{"compound": "VNaN2", "space_group": "I-42d", "method": "r2SCAN", "lowest optical phonon frequency at Γ [cm⁻¹]": 129, "highest Γ-point phonon frequency without LO–TO splitting [cm⁻¹]": 970}
{"compound": "Zr5Ge3B", "space_group": "P63/mcm", "method": "r2SCAN", "fully quasi-harmonic mean linear thermal expansivity at T = 300 K computed with r2SCAN [ppm/°C]": 8.0, "r²SCAN percentage of the remaining modes' thermal expansion offset at 300 K by modes that stiffen with increasing volume [%]": 0.0}